Simulation summary

| Formula | Symmetry | Case | Functional | Remark | Result |
|---|---|---|---|---|---|
| CaMn2N4Zn | R3m | - | DFT (r2SCAN) | - | shear elastic modulus 106 GPa; Young modulus 269 GPa |
| wurtzite GaP | P6_3mc | +1.5% biaxial strain parallel to (10-10) | PET-OMat-S (machine-learned potential) | - | total energy per atom referenced to zero strain 4.866 meV atom⁻¹; avg. in-plane stress (+ = tension) 2.441 GPa |
| half-Heusler GaPtTa | - | - | r²SCAN+SOC | The undoped crystal's own electrons and holes change the coefficient by 10 μV/K or more up to 10¹⁸ per cm³ at 900 K, and the second set's often at heavier doping and lower temperature too. Those values hang on the gap, and on giving electrons and holes the same relaxation time. HSE06 gives these bands a gap of 1.49 eV | intrinsic charge-carrier density (n_i, 600 K) 2.3e+15 cm⁻³; intrinsic charge-carrier density (n_i, 900 K) 1.8e+17 cm⁻³ |
| FSSr | Cmce | - | DFT (r2SCAN) | - | maximum phonon frequency 494 cm^-1; phonon band center 197 cm^-1; Debye characteristic temperature from the first moment of the phonon spectrum 377 K; largest phonon band gap 132 cm^-1; energy of zero-point lattice vibrations 36.6 meV atom⁻¹; specific heat at constant volume at 298 K 0.495 J/(g K) |
| Br2Cl4K2Zr | I4/m | - | DFT (PBEsol) | - | elastic stiffness constant C33 21.80 GPa; elastic stiffness constant C44 6.28 GPa; Poisson's ratio (Voigt–Reuss–Hill average) 0.282; polycrystalline longitudinal sound velocity 2.504 km/s; isotropic aggregate V_S 1.378 km/s; θ_D from elastic constants 148.3 K |
| CoH6NaZn | P312 | - | DFT (PBEsol) | - | incompressibility 43 GPa |
| BaCuYSe3 | P21/m | - | PET-MAD-S 1.6 (machine-learned potential) | - | G_H 26.15 GPa; polycrystalline Young's modulus (Hill) 65.92 GPa; Poisson's ratio (Voigt–Reuss–Hill average) 0.260; polycrystalline longitudinal sound velocity 3.879 km/s; isotropic aggregate V_S 2.208 km/s; θ_D from elastic constants 243.1 K |
| O7P2Pd2 | C2/c | - | DFT (r2SCAN) | - | specific heat at constant volume at 298 K 0.462 J/(g K) |
| Ag2CuMnO4 | P2/m | at 600 kelvin | r²SCAN+U | - | median mean free path of heat-carrying phonons 7.0 nm; median heat-carrier speed 2.9 km/s; τ_median of heat-conducting phonons 2.6 ps |
| Ge0.875Sn0.125/Si0.21875Ge0.6875Sn0.09375 heterostructure (substrate: Ge0.9Sn0.1(001)) | - | - | HSE06+SOC | - | electron barrier from Ge0.875Sn0.125 into Si0.21875Ge0.6875Sn0.09375 0.227 eV; hole barrier from Ge0.875Sn0.125 into Si0.21875Ge0.6875Sn0.09375 0.147 eV; calculated E_g(Ge0.875Sn0.125) 0.280 eV; calculated E_g(Si0.21875Ge0.6875Sn0.09375) 0.655 eV |
| O4RuSi | P2_1 | - | DFT (r2SCAN) | - | volume 11.2 A^3/atom |
| CV3Zr3 | Fd-3m | B-on-C substitution (B_C), 1-in-4 replacement | DFT (r2SCAN) | - | energy of substitution 1.27 eV |
| Hf2N6ScZr3 | C2/m | - | DFT (r2SCAN) | - | unscreened free-carrier plasma energy ħω_p 6.54 eV; lowest principal unscreened plasma frequency 5.72 eV; lowest plasmon energy 3.03 eV; width of the transparency window above the plasmon 0.11 eV; negative of the ratio of the real to the imaginary part of the permittivity at 633 nm 6.0; total solar absorptance of an opaque surface 16 % |
| Ra2HOAt | C2/m | - | r²SCAN shifted to the HSE06 gap+SOC | - | direct absorption onset at α = 1 μm⁻¹ 3.54 eV; calculated absorption threshold measured from the band-gap energy 0.07 eV; direct absorption onset at α = 10 μm⁻¹ 3.96 eV; α_dir(589 nm) 0.00 per μm; ideal solar conversion efficiency of a 0.5 micron thick PV cell without phonon-assisted absorption 1.1 % |
| NbP2Ta | Pmm2 | - | DFT (PBEsol) | - | lowest zone-centre optic mode frequency (negative when imaginary) 83.06 cm^-1 |
| beta-F2Pb | - | CB electrons | HSE06+SOC | - | Seebeck coefficient S at T = 900 K and doping concentration 1e+18 cm⁻³ -726 μV K⁻¹; Seebeck coefficient S at T = 900 K and doping concentration 1e+19 cm⁻³ -528 μV K⁻¹; Seebeck coefficient S at T = 900 K and doping concentration 1e+20 cm⁻³ -331 μV K⁻¹; Seebeck coefficient S at T = 900 K and doping concentration 1e+21 cm⁻³ -149 μV K⁻¹ |
| F5KSn | C2/c | - | DFT (r2SCAN) | - | Sn–F nearest-neighbor distance 1.93 Å; K–F nearest-neighbor distance 2.58 Å |
| F6Na2W | P4_2/mnm | - | r²SCAN+U | - | magnetic moment 0.22 μB per atom |
| O20PuTh9 | P-1 | - | r²SCAN+U | - | energy above the hull (EAH) 5 meV atom⁻¹; mass density 10.12 g/cc |
| HfV2CN2 | I4mm | - | DFT (r2SCAN) | - | E_form -1.18 eV atom⁻¹ |
| CoGeLaN | P4/nmm | neutral vacancy on the Co sublattice (VCo), supercell of 32 atoms | DFT (r2SCAN) | - | D(E) averaged from about 0.4 eV below to about 0.4 eV above E_F 0.469 states/eV per atom |
| C14H14Br2N6O | P-1 | - | r²SCAN+rVV10 | - | calculated minimum direct band gap 3.00 eV |
| Li2NaRh3S6 | R-3 | - | HSE12s | - | incompressibility 78 GPa |
| GaGeMo6 | Pm-3 | - | DFT (r2SCAN) | - | Fermi-level DOS projected onto Mo 4d orbitals (per eV per Mo atom) 0.59; Fermi-level DOS projected onto Ga 4s orbitals (per eV per Ga atom) 0.008; Fermi-level DOS projected onto Ga 4p orbitals (per eV per Ga atom) 0.12; Fermi-level DOS projected onto Ge 4s orbitals (per eV per Ge atom) 0.009; Fermi-level DOS projected onto Ge 4p orbitals (per eV per Ge atom) 0.12 |